Calculated properties

[rSCAN] NaLi3I4 [Pm-3m, #221]: Hill-averaged shear modulus G_H = 12.38 GPa, Young's modulus (Voigt–Reuss–Hill average) = 30.62 GPa, highest Γ-point phonon frequency of the simulation cell = 171.3 cm⁻¹, E_mix (ref. NaI and LiI, both Fm-3m) = 15.64 meV atom⁻¹, isotropic Poisson ratio (VRH) = 0.237, polycrystalline longitudinal elastic wave velocity v_l = 3.028 km/s
[PET-OMAD-S (machine-learned potential)] BaSr3N2Br2 [Pm, #6]: Hill-averaged shear modulus G_H = 25.66 GPa, Young's modulus (Voigt–Reuss–Hill average) = 64.48 GPa, highest Γ-point phonon frequency of the simulation cell = 380.7 cm⁻¹, E_mix (ref. Sr2NBr and Ba2NBr, both R-3m) = 11.36 meV atom⁻¹, isotropic Poisson ratio (VRH) = 0.257, polycrystalline longitudinal elastic wave velocity v_l = 4.002 km/s
[MACE-MPA-0 (machine-learned potential)] InB3N4 [P-43m]: Hill-averaged shear modulus G_H = 99.19 GPa, Young's modulus (Voigt–Reuss–Hill average) = 260.1 GPa, second-order elastic constant C11 = 369.3 GPa, second-order elastic constant C12 = 159.6 GPa, second-order elastic constant C44 = 95.59 GPa, isotropic Poisson ratio (VRH) = 0.311
[SevenNet-0 (machine-learned potential)] MoRu2Al [P4/mmm]: Hill-averaged shear modulus G_H = 37.69 GPa, Young's modulus (Voigt–Reuss–Hill average) = 107.9 GPa, second-order elastic constant C11 = 311.8 GPa, second-order elastic constant C12 = 244.1 GPa, second-order elastic constant C13 = 232.5 GPa, second-order elastic constant C33 = 331.6 GPa
[PET-OMat-S (machine-learned potential)] AgCu2Sn [P-6m2]: Hill-averaged shear modulus G_H = 13.59 GPa, Young's modulus (Voigt–Reuss–Hill average) = 38.60 GPa, second-order elastic constant C11 = 90.64 GPa, second-order elastic constant C12 = 80.76 GPa, second-order elastic constant C13 = 66.13 GPa, second-order elastic constant C33 = 121.6 GPa
[PBEsol] GeSi3 [Fmm2, #42]: Hill-averaged shear modulus G_H = 42.14 GPa, Young's modulus (Voigt–Reuss–Hill average) = 107.5 GPa, isotropic Poisson ratio (VRH) = 0.275, Vickers hardness predicted by an empirical model = 6.364 GPa, polycrystalline longitudinal elastic wave velocity v_l = 6.744 km/s, transverse acoustic velocity v_T in polycrystalline form = 3.755 km/s
[PET-OMat-S (machine-learned potential)] TiVC2 [P4/mmm, #123]: Hill-averaged shear modulus G_H = 194.0 GPa, Young's modulus (Voigt–Reuss–Hill average) = 472.7 GPa, second-order elastic constant C11 = 528.0 GPa, second-order elastic constant C12 = 175.7 GPa, second-order elastic constant C13 = 130.9 GPa, second-order elastic constant C33 = 587.6 GPa
[PBEsol] CuPt-type InGaP2: Hill-averaged shear modulus G_H = 39.96 GPa, Young's modulus (Voigt–Reuss–Hill average) = 101.5 GPa, second-order elastic constant C11 = 131.1 GPa, second-order elastic constant C12 = 45.12 GPa, second-order elastic constant C13 = 39.72 GPa
[SevenNet-l3i5 (machine-learned potential)] TiTaCo6 [P-6m2, #187]: Hill-averaged shear modulus G_H = 56.41 GPa, Young's modulus (Voigt–Reuss–Hill average) = 155.8 GPa, second-order elastic constant C11 = 292.5 GPa, second-order elastic constant C12 = 193.7 GPa, second-order elastic constant C13 = 164.4 GPa, second-order elastic constant C33 = 329.8 GPa
[PBEsol] rock-salt SrSe [Fm-3m], at 8 GPa: Hill-averaged shear modulus G_H = 37.22 GPa, Young's modulus (Voigt–Reuss–Hill average) = 96.35 GPa, second-order elastic constant C11 = 191.0 GPa, second-order elastic constant C12 = 21.59 GPa, second-order elastic constant C44 = 19.87 GPa
[PBE] Pd2GeSi [Pmc21, #26]: Hill-averaged shear modulus G_H = 47.06 GPa, Young's modulus (Voigt–Reuss–Hill average) = 126.5 GPa
[PBE] ZnCdHg2S4 [P-42m, #111]: Hill-averaged shear modulus G_H = 19.45 GPa, Young's modulus (Voigt–Reuss–Hill average) = 52.29 GPa, highest Γ-point phonon frequency of the simulation cell = 280.2 cm⁻¹, E_mix (ref. CdHg3S4 and Zn3CdS4, both P-43m) = 6.414 meV atom⁻¹, isotropic Poisson ratio (VRH) = 0.344